Calculated properties

Compound; Space group; Method; Result
olivine FePO4; Pnma; r2SCAN+U; "average Bader volume of Fe 7.9 Å3; average Bader volume of P 2.7 Å3; average Bader volume of O 14.6 Å3"
C2H7N9O3; P-1; r2SCAN+rVV10; "average Bader volume of C 6.4 Å3; average Bader volume of H 2.0 Å3; average Bader volume of O 15.6 Å3; average Bader volume of N 12.0 Å3"
SiC2N6H12F6; C2/m; r2SCAN+rVV10; "average Bader volume of Si 2.3 Å3; average Bader volume of C 4.2 Å3; average Bader volume of N 16.1 Å3; average Bader volume of H 2.6 Å3; average Bader volume of F 14.3 Å3"
K2AsF8; C2/m; DFT-r2SCAN; "average Bader volume of K 19.4 Å3; average Bader volume of As 5.0 Å3; average Bader volume of F 16.2 Å3"
Al2CoTi; P4/mmm; DFT-r2SCAN; "average Bader volume of Ti 13.1 Å3; average Bader volume of Co 20.1 Å3; average Bader volume of Al 11.0 Å3"
Rh4Ca2Ge3Sb; P-4m2; DFT-r2SCAN; "average Bader volume of Ca 13.6 Å3; average Bader volume of Rh 21.3 Å3; average Bader volume of Ge 17.5 Å3; average Bader volume of Sb 21.2 Å3"
Al8Mn4Sm; I4/mmm; DFT-r2SCAN; "average Bader volume of Sm 18.3 Å3; average Bader volume of Mn 18.1 Å3; average Bader volume of Al 14.2 Å3"
FeMoO4F; P4/nmm; r2SCAN+U; "average Bader volume of Fe 7.5 Å3; average Bader volume of Mo 10.7 Å3; average Bader volume of O 15.4 Å3; average Bader volume of F 15.2 Å3"
Al2La2Ca; Cmmm; DFT-r2SCAN; "average Bader volume of Ca 31.0 Å3; average Bader volume of La 32.8 Å3; average Bader volume of Al 32.9 Å3"
LiBiP2O7; P21; DFT-r2SCAN; "average Bader volume of Li 3.3 Å3; average Bader volume of Bi 18.0 Å3; average Bader volume of P 2.9 Å3; average Bader volume of O 16.6 Å3"
C24H36N2NiO8; P1; r2SCAN+rVV10; "average Bader volume of N 8.5 Å3; average Bader volume of H 5.6 Å3; average Bader volume of Ni 9.1 Å3; average Bader volume of C 9.2 Å3; average Bader volume of O 16.4 Å3"
La2FeSn4; Amm2; DFT-r2SCAN; "average Bader volume of La 24.5 Å3; average Bader volume of Fe 16.3 Å3; average Bader volume of Sn 31.1 Å3"